We ran HSE06 hybrid DFT on interstitial Ta in Ag2Ta4O11 [R-3c] (remark: further charges may be stable) and found that its charge-state transition level (5+/4+) referenced to the VBM is 2.75 eV, its charge-state transition level (5+/4+) under the CBM is 1.38 eV, its charge-state transition level (4+/3+) referenced to the VBM is 2.97 eV, its charge-state transition level (4+/3+) under the CBM is 1.16 eV, its charge-state transition level (3+/2+) referenced to the VBM is 3.57 eV and its charge-state transition level (3+/2+) under the CBM is 0.56 eV. When monoclinic CH₃O₃ [#14] is calculated with r2SCAN meta-GGA, the electronic band gap at the r2SCAN level without SOC is 3.83 eV.